DFT results

## Ra2OsO5 (P4/mmm)
r2SCAN meta-GGA results
volume of the unit cell (Z = 1): 144.2 Å³

## WMoO6 (P4/mmm)
DFT-LDA results
volume of the unit cell (8 atoms): 108.1 Å³

## U2Co2Sn (P4/mbm)
r2SCAN meta-GGA results
volume of the unit cell (Z = 2): 187.0 Å³

## MgCd2Zn3O6 (C222)
DFT (PBE) results
volume of the unit cell (Z = 2): 330.2 Å³

## SiH2 (Pnma)
r²SCAN+rVV10 results
volume of the unit cell: 157.0 Å³
number of formula units Z: 4

## W2MoSi6 (C222)
PET-MAD-S 1.6 (machine-learned potential) results
volume of the unit cell (18 atoms): 238.8 Å³
volume per atom: 13.27 Å³

## HfP2O6F2 (P-3m1)
rVV10 results
volume of the unit cell (11 atoms): 151.8 Å³

## Fe2CoPtB2 (Fmm2)
DFT-LDA results
volume of the unit cell (Z = 4): 222.8 Å³

## Na2HgGeS4 (I-42m)
optPBE-vdW results
volume of the unit cell (16 atoms): 415.7 Å³
volume per atom: 25.98 Å³

## SiAsSe (P-1)
r²SCAN+rVV10 results
volume of the unit cell: 150.3 Å³
number of formula units Z: 2

## CaRuFeP2 (I-4m2)
MS-B86bl results
volume of the unit cell: 154.8 Å³
number of formula units Z: 2
volume per atom: 15.48 Å³

## Y2ZrIn (P4/mmm)
r2SCAN meta-GGA results
volume of the unit cell: 110.2 Å³
number of atoms in the cell: 4

## Rb2TaBr6 (Fm-3m)
DFT (PBEsol) results
volume of the unit cell (Z = 4): 1140 Å³

## Mg6GaSn (Amm2)
r2SCAN meta-GGA results
volume of the unit cell (16 atoms): 346.0 Å³

## Cu2AuSn (Fm-3m)
DFT (PBE) results
volume of the unit cell (Z = 4): 262.4 Å³

## Ba2CaPt4Sn3 (P-4m2)
r2SCAN meta-GGA results
volume of the unit cell: 249.6 Å³
number of formula units Z: 1